First-principles data

CoInLa$_{2}$Sn in P4/mmm by r²SCAN → energy above hull (E$_{hull}$) 160 meV per atom, cohesive energy 4.15 eV per atom, total DOS at the Fermi energy 0.58 per eV per atom, bare Sommerfeld coefficient 6.90 mJ/(mol K²), mass density 7.02 g/cc, formation energy E$_{f}$ calculated with spin–orbit coupling (SOC) -0.504 eV per atom
Ge$_{2}$Zr in Fddd by r²SCAN → energy above hull (E$_{hull}$) 90 meV per atom, cohesive energy 5.02 eV per atom, total DOS at the Fermi energy 0.33 per eV per atom, bare Sommerfeld coefficient 2.31 mJ/(mol K²), mass density 7.24 g/cc